First-principles data

r²SCAN run on MgCd3O4 (P-43m) finished: r2SCAN gap without SOC = 0.86 eV
r2SCAN+rVV10 run on Rb4Cd3Br10 (I4/mmm) finished: E_above_hull = 37 meV/atom, cohesive energy (E_coh) = 2.79 eV/atom, crystal density = 4.29 g cm⁻³
r²SCAN run on LaRuAs2 (I4/mmm) finished: bare conduction-electron plasma energy E_p = 3.82 eV, lowest of the three principal unscreened plasma energies = 1.42 eV, lowest bulk plasmon energy = 16.51 eV, −ε_1/ε_2 at 633 nm = 0.05, solar absorptance of an opaque sample = 45 %, visible transmittance T_vis at a film thickness of 10 nm = 27 %
r²SCAN run on La12Si6Bi (Im-3) finished: total spin mag. moment incl. SO coupling = 2.54 μB per formula unit
r²SCAN run on La2Ga2In2O (I4/mmm) finished: crystal density = 6.375 g cm⁻³, mean distance to the closest neighbouring atom = 2.514 Å, unit-cell parameter a = 4.737 Å, c = 15.39 Å, ⟨d⟩ from the Ga site to its 2 NNs = 2.368 Å
r²SCAN run on V3PtC (Imma) finished: resistivity–mean free path product along the worst axis = 27.6 ×10⁻¹⁶ Ω m²
r²SCAN run on NaFeUN3 (P2_1/m) finished: calculated direct gap E_g^dir = 0.58 eV, calculated band gap in the presence of spin-orbit coupling = 0.40 eV
r²SCAN run on K3Mg2Mn4Zn6P9 (Cm) finished: energy relative to the most stable decomposition products = 32 meV/atom
r²SCAN run on K2NaLuF6 (Fm-3m) finished: minimum Lu–F interatomic distance = 2.11 Å, minimum Na–F interatomic distance = 2.21 Å, minimum K–F interatomic distance = 3.06 Å
r2SCAN+rVV10 run on pyrite-type CuS2(100) covered by face-centered cubic Ag(100) finished: ideal work of separation = 1.20 J m-2, shortest film–substrate distance = 2.57 Å, contact potential difference Φ(Ag) − Φ(CuS2) = -0.967 eV
r2SCAN+rVV10 run on KVH3 (Pm-3m) finished: calculated direct gap E_g^dir = 2.53 eV
r²SCAN run on BaCu2SnS4 (P3_121) finished: bulk modulus K = 59 GPa
HSE run on Sc2S3 (C2/m), point defect Zn_{Sc}, on the 4g position, fractional coordinates 0, 0.33, 0 finished: (+/-) defect level above the top of the valence band = 0.41 eV, (+/-) defect level below the bottom of the conduction band = 1.51 eV
r²SCAN run on SrAu10In2 (Fmmm) finished: N(E_F) including spin-orbit coupling = 0.29 per eV per atom
PBEsol+DMFT at 600 K with a fixed double counting run on Co9B (Cmcm), double counting: fixed, bands: pbesol, kelvin: 600 finished: magnetic-ion PDOS normalized to the total DOS at the poorer DMFT gap edge (0 when the gap is absent or determined by a wide band) = 0.00 %
HSE run on Tl2AgICl4 (P2/m) finished: calculated energy gap = 2.43 eV